wurtzite ZnO (space group P63mc), Ag on Zn's site
functional: r²SCAN with HSE06 band edges
remark: further charges may be stable
(0/-) acceptor level above the valence band: 1.44 eV
(0/-) acceptor level below the conduction band: 1.09 eV
experiment: ZnO (P63mc): defect level above the valence band = 0.2 eV (for Ag, acceptor, photoluminescence), defect level below the conduction band = 0.23 eV (for Ag, acceptor)

2H-MoS2 (space group P6_3/mmc), complex formed by a selenium substitutional on sulfur and a hydrogen interstitial (Se_{S}–H_{i})
functional: HSE06
(+/0) donor level above the valence band: 1.02 eV
(+/0) donor level below the conduction band: 0.42 eV
(0/-) acceptor level above the valence band: 1.16 eV
(0/-) acceptor level below the conduction band: 0.28 eV

SnS2 (space group R-3m), tin self-interstitial (Sn_{i})
functional: r²SCAN+rVV10 with HSE06 band edges
remark: further charges may be stable
(4+/2+) transition level above the valence band: 1.60 eV
(4+/2+) transition level below the conduction band: 0.66 eV

HgP2 (space group Pna2_1), selenium substitutional on phosphorus (Se_{P}), at (0.01, 0.73, 0.15), Wyckoff 4a
functional: r²SCAN with HSE06 band edges
(+/-) transition level above the valence band: 1.41 eV
(+/-) transition level below the conduction band: 0.51 eV

anosovite-type Ta3N5, silicon substitutional on tantalum (Si_{Ta}), on the 8f position with (x, y, z) = (0, 0.13, 0.56)
functional: HSE06
remark: further charges may be stable
(3+/-) transition level above the valence band: 1.13 eV
(3+/-) transition level below the conduction band: 1.10 eV

SnB2O3F2 (space group P31m), antimony substitutional on tin (Sb_{Sn})
functional: r²SCAN+rVV10 with HSE06 band edges
remark: further charges may be stable
(+/0) donor level above the valence band: 3.51 eV
(+/0) donor level below the conduction band: 2.30 eV
(0/3-) transition level above the valence band: 4.30 eV
(0/3-) transition level below the conduction band: 1.50 eV

KNdS2 (space group R-3m), interstitial H
functional: r²SCAN+rVV10 with HSE06 band edges
remark: 4f levels left out
(+/-) transition level above the valence band: 2.04 eV
(+/-) transition level below the conduction band: 1.08 eV

B-Ta2O5, gold substitutional on tantalum (Au_{Ta})
functional: DD-RSH-CAM
(+/0) donor level above the valence band: 1.97 eV
(+/0) donor level below the conduction band: 3.74 eV
(0/-) acceptor level above the valence band: 2.34 eV
(0/-) acceptor level below the conduction band: 3.36 eV
(-/2-) double acceptor level above the valence band: 2.42 eV
(-/2-) double acceptor level below the conduction band: 3.29 eV

CuGePS (space group R3m), C on P's site
functional: r²SCAN with HSE06 band edges
(0/-) acceptor level above the valence band: 0.05 eV
(0/-) acceptor level below the conduction band: 0.59 eV

CsSbH2Cl8 (space group P-1), molybdenum substitutional on antimony (Mo_{Sb})
functional: HSE06
(+/0) donor level above the valence band: 0.97 eV
(+/0) donor level below the conduction band: 2.43 eV
(0/-) acceptor level above the valence band: 2.72 eV
(0/-) acceptor level below the conduction band: 0.67 eV

Sn3GeO8 (space group Immm), oxygen self-interstitial (O_{i})
functional: HSE06
(+/0) donor level above the valence band: 0.82 eV
(+/0) donor level below the conduction band: 2.08 eV

monoclinic HfO2 (space group P21/c), Sc on Hf's site next to Y on Hf's site
functional: r²SCAN
(0/2-) transition level above the valence band: 0.33 eV